Formula	Space group	System	Functional	Result
SrZn$_2$O$_3$	Cmc2$_1$, orthorhombic	temperature: 300	Boltzmann equation in r2SCAN	directionally averaged lattice contribution to the thermal conductivity at 300 K (DFT, r2SCAN) 4.51 W/(m K); minimum principal component of κ$_{ph}$(300 K) from the BTE at the r²SCAN level 3.51 W/(m K); ratio of maximum to minimum directional lattice thermal conductivity at 300 K from the Boltzmann transport equation with the r2SCAN functional 1.48; average frequency-normalised phonon linewidth at 300 K (Boltzmann transport, r2SCAN) 2.33 %; relative coherence contribution to the lattice thermal conductivity at 300 K (BTE, r2SCAN) 5.64 %
bismuth phosphate (BiPO$_4$)	Cmcm, orthorhombic	pressure: 2 GPa	PBE0	calculated E$_g$^dir 6.304 eV